First-principles data

## triclinic MnP5Si (P-1)
r2SCAN meta-GGA results
cell volume V (14 atoms): 214.9 Å³

## tetragonal AsMg2Rb2Sb (P4mm)
DFT-LDA results
unit cell volume: 175.9 Å³
number of atoms in the cell: 6

## Bi2Se3 (P-421c)
PET-OMAD-S (machine-learned potential) results
volume of the conventional unit cell: 625.6 Å³
number of formula units Z: 4

## Hg4ZnCdTe6 (C2)
DFT (PBE) results
unit cell volume: 779.2 Å³
number of atoms in the cell: 24